DFT results

Si2AsNO [P21] was studied in HSE06+BSE, where its electron–hole binding energy of the lowest direct excitonic state equals 0.505 eV, its R(589 nm) equals 19.92 % and its refractive index at a wavelength of 589 nm equals 2.612. Within DFT-HSE06, orthorhombic Ga2AlMo3Sb3 [Fmm2, orthorhombic] is found to have a calculated bandgap energy of 0.00 eV. Sc3NbNi8 [R3m] was studied in DFT-r2SCAN, where its unscreened Drude plasma frequency ħω_p equals 2.39 eV, its minimum unscreened plasma energy over polarizations equals 2.05 eV, its lowest volume plasmon energy E_p equals 9.83 eV, its localized surface plasmon resonance quality factor −ε_1/ε_2 at 633 nm equals 0.70, its percentage of solar radiation absorbed by an opaque slab equals 34 % and its luminous transmittance T_lum for a 10 nm thin film equals 22 %. Within DFT-r2SCAN, SrIr3B2 [P6/mmm] is found to have an E_form of -0.57 eV per atom. Within r2SCAN+rVV10, triclinic Mn4HgS8 [P-1, triclinic] is found to have a shortest Mn–S bond length of 2.30 Å and a shortest Hg–S bond length of 2.40 Å. monoclinic LiH3S2 [C2/m, monoclinic] was studied in r2SCAN with spin–orbit coupling, where its SOC-induced valence-band spin splitting equals 0.00 meV, its spin-splitting parameter α of the valence band equals 0.00 eV Å, its SOC-induced conduction-band spin splitting equals 0.00 meV and its conduction-band spin-splitting coefficient α equals 0.00 eV Å. Within r2SCAN+rVV10 shifted to the HSE06 gap, orthorhombic mercury(II) bromide iodide [Cmc21, orthorhombic] is found to have a zero-frequency electronic refractive index of 2.20, a high-frequency dielectric constant of 4.82, a refractive index at a wavelength of 589 nm of 2.31, a birefringence Δn at long wavelengths of 0.295, a Δn(589 nm) of 0.346 and an Abbe no. of 13. Mobile holes (h⁺) in rhombohedral MgCa4Se5 [R-3m, rhombohedral] was studied in HSE06 with spin–orbit coupling, where its Seebeck coefficient S at T = 300 K and doping concentration 1e+18 cm⁻³ equals 460 μV K⁻¹, its Seebeck coefficient S at T = 300 K and doping concentration 1e+19 cm⁻³ equals 271 μV K⁻¹, its Seebeck coefficient S at T = 300 K and doping concentration 1e+20 cm⁻³ equals 116 μV K⁻¹ and its Seebeck coefficient S at T = 300 K and doping concentration 1e+21 cm⁻³ equals 33 μV K⁻¹.